Formula, Space group, Method, Result
beta-zirconium diiodide, -, rev-vdW-DF2, unit cell volume 381.4 Å³; number of atoms in the cell 12
orthorhombic CoAl4, Cmmm, r2SCAN, unit cell volume (Z = 2) 149.3 Å³
Re2S3Se, Pm, PBE+D3(BJ), unit cell volume 214.8 Å³; number of formula units Z 2
Na4SrCO, P-6m2, PBEsol, unit cell volume (7 atoms) 145.0 Å³
rhombohedral RbNaHg2Br6, R-3, PBEsol, unit cell volume (hexagonal axes) 1090 Å³; number of formula units Z 3
wurtzite cadmium selenide, -, LDA, unit cell volume (4 atoms) 108.0 Å³; volume per atom 26.99 Å³
triclinic Lu4FeVO10, P1, r²SCAN+U, unit cell volume (64 atoms) 771.2 Å³
H3PO4, P21/c, optB86b-vdW, unit cell volume 313.9 Å³; number of atoms in the cell 32; volume per atom 9.810 Å³
monoclinic InGa3P3As, Pm, PBEsol, unit cell volume 175.7 Å³; number of formula units Z 1
Sc2CuAg3, P4mm, r2SCAN, unit cell volume 105.9 Å³; number of atoms in the cell 6; volume per atom 17.65 Å³
cubic Ba2ScSnO6, Fm-3m, r2SCAN, unit cell volume 577.7 Å³; number of atoms in the cell 40; volume per atom 14.44 Å³
zinc blende SnGe, -, PBE, unit cell volume (8 atoms) 240.7 Å³; volume per atom 30.09 Å³